r2SCAN predicts that Ca3In2Ge3 in Cmcm has an energy above the convex hull of 92 meV atom⁻¹, an energy of cohesion of 3.37 eV/atom, a total DOS at the Fermi energy of 0.27 per eV per atom, a bare linear specific-heat coefficient γb of 5.04 mJ/(mol K²) and a density ρ of 4.76 g/cm^3.
r²SCAN, harmonic gives ThSi2-type YSi₂ in I4₁/amd an upper-to-lower edge frequency ratio of the lowest phonon band gap (r2SCAN, 1 if no gap) of 1, a zero-point energy (r2SCAN) of 39.8 meV atom⁻¹ and a r2SCAN vibrational entropy at 298 K of 87.6 J/(mol K).
r2SCAN predicts that LaC in C2/m has an energy above the convex hull of 41 meV atom⁻¹, an energy of cohesion of 6.02 eV/atom, a total DOS at the Fermi energy of 0.43 per eV per atom, a bare linear specific-heat coefficient γb of 2.00 mJ/(mol K²) and a density ρ of 6.19 g/cm^3.
r2SCAN gives trigonal Ti₂C in R3̄m a frequency of the lowest Γ-point optical mode (negative values denote imaginary frequencies) of 265.9 cm-1, an average linear thermal expansion coefficient at 300 K of 4.936 ×10⁻⁶ K⁻¹, a Gruneisen gamma at 300 K of 0.855, an isobaric heat capacity Cp at T = 300 K of 58.59 J/(mol K) and a standard entropy at 298.15 K of 53.22 J/(mol K).
r²SCAN+rVV10 predicts that Y₆GeTe₂Se₃ in C2/m has an energy above the convex hull of 28 meV atom⁻¹, an energy of cohesion of 5.38 eV/atom, a total DOS at the Fermi energy of 0.38 per eV per atom, a bare linear specific-heat coefficient γb of 10.9 mJ/(mol K²), a density ρ of 5.89 g/cm^3 and a DFT+SOC formation energy of -1.777 eV/atom.
r2SCAN predicts that HoB₂C₂ in P4/mbm has an energy above the convex hull of 0.0 meV atom⁻¹, a total DOS at the Fermi energy of 0.17 per eV per atom, a bare linear specific-heat coefficient γb of 2.00 mJ/(mol K²) and a density ρ of 6.99 g/cm^3.
LDA predicts that zinc-blende Si₀.₅Ge₀.₅ has an average linear thermal expansion coefficient at 300 K of 4.017 ×10⁻⁶ K⁻¹, a Gruneisen gamma at 300 K of 0.603, an isobaric heat capacity Cp at T = 300 K of 21.52 J/(mol K) and a standard entropy at 298.15 K of 25.43 J/(mol K).
r²SCAN+rVV10 gives SnZrNiSe₃ in Cmcm an energy above the convex hull of 89 meV atom⁻¹, an energy of cohesion of 4.64 eV/atom, a total DOS at the Fermi energy of 0.11 per eV per atom, a bare linear specific-heat coefficient γb of 1.56 mJ/(mol K²), a density ρ of 6.35 g/cm^3 and a DFT+SOC formation energy of -0.890 eV/atom.